{"compound": "TbGaTeO6", "space_group": "P312", "method": "DFT-r2SCAN", "ab-plane effective electron mass [m_e]": 0.47, "electron effective mass along c [m_e]": 0.51}
{"compound": "LB4", "space_group": "I4_1cd", "method": "DFT-r2SCAN", "ab-plane effective electron mass [m_e]": 0.75, "electron effective mass along c [m_e]": 0.58}
{"compound": "La2CoGaO6", "space_group": "R-3", "method": "r²SCAN+U", "ab-plane effective electron mass [m_e]": 1.1, "electron effective mass along c [m_e]": 1.1}
{"compound": "Cs4Sn2Te7", "space_group": "C2/c", "method": "r²SCAN+rVV10", "me* along b [m_e]": 0.47, "a-axis electron effective mass [m_e]": 1.6, "out-of-plane (⊥ ab) electron effective mass m* [m_e]": 4.3}
{"compound": "Ra2SeS", "space_group": "R-3m", "method": "r²SCAN+rVV10", "ab-plane effective electron mass [m_e]": 0.44, "electron effective mass along c [m_e]": 0.45}
{"compound": "Na4Pd3O8", "space_group": "R-3m", "method": "DFT-r2SCAN", "ab-plane effective electron mass [m_e]": 1.5, "electron effective mass along c [m_e]": 2.6}
{"compound": "SrIn2Se2S2", "space_group": "Cccm", "method": "r²SCAN+rVV10", "a-axis electron effective mass [m_e]": 0.18, "electron effective mass along c [m_e]": 0.37, "me* along b [m_e]": 0.44}
{"compound": "Cs2BeO2", "space_group": "P21/c", "method": "DFT-r2SCAN", "electron eff. mass (11° off the (100) normal) [m_e]": 0.39, "electron effective mass me* at 11° from c [m_e]": 0.44, "me* along b [m_e]": 0.45}
{"compound": "MgZnNiTi3O9", "space_group": "P3", "method": "r²SCAN+U", "ab-plane effective electron mass [m_e]": 6.3}
{"compound": "C20H15BrO3S", "space_group": "P2_1", "method": "r²SCAN+rVV10", "me* along b [m_e]": 28, "electron effective mass me* at 12° from c [m_e]": 50}
{"compound": "Cs3PaSn2S6", "space_group": "C2/m", "method": "r²SCAN+rVV10", "electron eff. mass (8° off the (100) normal) [m_e]": 9.4, "me* along b [m_e]": 14, "electron effective mass me* at 8° from c [m_e]": 17}
{"compound": "KCdRhF6", "space_group": "Imma", "method": "DFT-r2SCAN", "me* along b [m_e]": 0.72, "a-axis electron effective mass [m_e]": 28, "electron effective mass along c [m_e]": 28}